When Au₆MnPt (space group C2/m, no. 12) is calculated with r2SCAN, the E_above_hull is 86 meV atom⁻¹, the atomization energy per atom is 3.79 eV per atom, the total DOS at the Fermi energy is 0.33 per eV per atom, the bare electronic specific heat coefficient γ is 6.16 mJ/(mol K²), the calculated density is 17.57 g/cc and the E_form (SOC) is -0.110 eV per atom. When Ti3MnFe2N (space group Fd-3m) (double counting: fixed, bands: pbesol, kelvin: 600) is calculated with PBEsol+DMFT at 600 K with a fixed double counting, the percentage of magnetic-ion-derived states at the poorer edge of the DMFT gap E_g, reported as 0 if E_g is zero or set by a wide band is 0.00 % and the electronic heat capacity coefficient by DMFT is 50.4 mJ/(mol K²). When the B₂Co₂Tb(100) surface (space group I4/mmm, no. 139) (film 3.5 angstroms in thickness) is calculated with PBEsol+DMFT (remark: not the ground state), the electronic specific heat coefficient is 25.865 mJ/(mol K²). When As₄Ni₇Y₃ (space group C2/m, no. 12) is calculated with r2SCAN, the E_above_hull is 79 meV atom⁻¹, the atomization energy per atom is 4.80 eV per atom, the total DOS at the Fermi energy is 0.61 per eV per atom, the bare electronic specific heat coefficient γ is 20.3 mJ/(mol K²) and the calculated density is 7.69 g/cc. We ran PBEsol+DMFT on the NNi₆Zn₂(111) surface (space group Fm3̄m, no. 225) (film 12.5 angstroms in thickness) and found that its electronic specific heat coefficient is 17.694 mJ/(mol K²). When Ir₂LaNb₂ (space group I4/mmm, no. 139) is calculated with r2SCAN, the E_above_hull is 1 meV atom⁻¹, the atomization energy per atom is 6.84 eV per atom, the total DOS at the Fermi energy is 0.60 per eV per atom, the bare electronic specific heat coefficient γ is 7.10 mJ/(mol K²), the calculated density is 11.07 g/cc and the E_form (SOC) is -0.635 eV per atom. When AsBCa₃O₃ (space group P6₃/mmc, no. 194) is calculated with r2SCAN, the C_v(50 K) is 28.8 J/(mol K), the C_v(100 K) is 81.6 J/(mol K), the C_v(200 K) is 131.2 J/(mol K), the C_v(298 K) is 152.0 J/(mol K), the C_v(600 K) is 180.0 J/(mol K) and the C_v(1000 K) is 191.2 J/(mol K). When GeH₂MgO₄ (space group Cm, no. 8) is calculated with r2SCAN+rVV10, harmonic, at constant volume, the harmonic heat capacity at 298 K by r2SCAN is 110.4 J/(mol K). We ran PBEsol+DMFT on the Ag₂FeLa₅(010) surface (space group Pbam, no. 55) (film 12.2 angstroms in thickness) and found that its electronic specific heat coefficient is 23.792 mJ/(mol K²). When Al₂O₆Se (space group Pnnm, no. 58) is calculated with r2SCAN, the C_v(50 K) is 5.4 J/(mol K), the C_v(100 K) is 30.6 J/(mol K), the C_v(200 K) is 96.3 J/(mol K), the C_v(298 K) is 143.1 J/(mol K), the C_v(600 K) is 198.0 J/(mol K) and the C_v(1000 K) is 214.2 J/(mol K). When AgPd₅Zn₆ (space group Cmmm, no. 65) is calculated with r2SCAN, the E_above_hull is 17 meV atom⁻¹, the atomization energy per atom is 3.18 eV per atom, the total DOS at the Fermi energy is 0.24 per eV per atom, the bare electronic specific heat coefficient γ is 6.7 mJ/(mol K²) and the calculated density is 10.07 g/cc. When Na₆O₅Pb (space group I4mm, no. 107) is calculated with r2SCAN, the entropy of lattice vibrations at 50 K is 18 J/(mol K), the entropy of lattice vibrations at 100 K is 76 J/(mol K), the entropy of lattice vibrations at 200 K is 199 J/(mol K), the entropy of lattice vibrations at 298 K is 296 J/(mol K), the entropy of lattice vibrations at 600 K is 490 J/(mol K) and the entropy of lattice vibrations at 1000 K is 638 J/(mol K). When In₅PdY₃ (space group P6̄2m, no. 189) is calculated with PBEsol+DMFT, the electronic specific heat coefficient is 7.227 mJ/(mol K²). When Nb₂NiRuSn₂ (space group I4̄2d, no. 122) is calculated with r2SCAN, the C_v(50 K) is 32.4 J/(mol K), the C_v(100 K) is 88.2 J/(mol K), the C_v(200 K) is 129.0 J/(mol K), the C_v(298 K) is 139.8 J/(mol K), the C_v(600 K) is 147.0 J/(mol K) and the C_v(1000 K) is 148.8 J/(mol K). When CoRhSi4 (space group P4/mmm) is calculated with PBEsol, the average linear thermal expansion coefficient at 300 K is 8.630 ppm/K, the Grüneisen coefficient at a temperature of 300 K is 1.730, the C_p at 300 K is 131.70 J/(mol K) and the entropy at 298.15 K is 136.86 J/(mol K). We ran r2SCAN+rVV10 on BaCa₃Se₄ (space group P4/mmm, no. 123) and found that its entropy of lattice vibrations at 50 K is 38.4 J/(mol K), its entropy of lattice vibrations at 100 K is 117.6 J/(mol K), its entropy of lattice vibrations at 200 K is 234.4 J/(mol K), its entropy of lattice vibrations at 298 K is 309.6 J/(mol K), its entropy of lattice vibrations at 600 K is 446.4 J/(mol K) and its entropy of lattice vibrations at 1000 K is 548.0 J/(mol K). When AsSiTe₂Ti₂ (space group P4̄m2, no. 115) is calculated with PBEsol+DMFT, the electronic specific heat coefficient is 5.712 mJ/(mol K²). We ran r2SCAN+rVV10 on amorphous Zr58Hf42 oxynitride with 30% N (remark: a learned potential made the glass) and found that its lattice vibrational entropy at 300 K is 2.35 k_B per atom and its zero point energy E_ZP is 68.1 meV atom⁻¹. When Na4CeIn3S8 (space group R-3m) is calculated with r2SCAN, the E_above_hull is 34 meV atom⁻¹, the atomization energy per atom is 3.76 eV per atom, the total DOS at the Fermi energy is 0.14 per eV per atom, the bare electronic specific heat coefficient γ is 5.3 mJ/(mol K²) and the calculated density is 3.93 g/cc. When Cu₄Hf₃Si₆ (space group I4/mmm, no. 139) is calculated with r2SCAN, the E_above_hull is 0.0 meV atom⁻¹, the atomization energy per atom is 5.28 eV per atom, the total DOS at the Fermi energy is 0.21 per eV per atom, the bare electronic specific heat coefficient γ is 6.5 mJ/(mol K²), the calculated density is 8.38 g/cc and the E_form (SOC) is -0.459 eV per atom. We ran r2SCAN on BiCuPd₆ (space group P4/mmm, no. 123) and found that its E_above_hull is 39 meV atom⁻¹, its atomization energy per atom is 3.99 eV per atom, its total DOS at the Fermi energy is 0.74 per eV per atom, its bare electronic specific heat coefficient γ is 14.00 mJ/(mol K²), its calculated density is 12.05 g/cc and its E_form (SOC) is -0.109 eV per atom. We ran r2SCAN on Zr2MoGa (space group P4/mmm) and found that its E_above_hull is 68 meV atom⁻¹, its atomization energy per atom is 5.33 eV per atom, its total DOS at the Fermi energy is 0.58 per eV per atom, its bare electronic specific heat coefficient γ is 5.44 mJ/(mol K²) and its calculated density is 7.70 g/cc. We ran PBEsol+DMFT on Hf4ZrTi3O4 (space group Cm) (+1.6% biaxial strain in the (010) plane, other dimensions held) and found that its electronic specific heat coefficient is 9.24 mJ/(mol K²). When B2 AgLi is calculated with r2SCAN, the E_above_hull is 11 meV atom⁻¹, the atomization energy per atom is 2.38 eV per atom, the total DOS at the Fermi energy is 0.28 per eV per atom, the bare electronic specific heat coefficient γ is 1.30 mJ/(mol K²) and the calculated density is 6.14 g/cc. In the lab, it shows a density of 5.99 g/cm³ (CsCl type).